Q: What does r2SCAN give for monoclinic thulium cobalt silicide Tm5Co4Si14 in P2_1/c?
A: The conventional cell volume is 720.8 Å³ and the number of formula units Z is 2.

Task: estimate the MS2 result for hexagonal rubidium beryllium arsenide RbBeAs in P-6m2.
Answer: conventional cell volume (Z = 1) 72.89 Å³ and volume per atom 24.30 Å³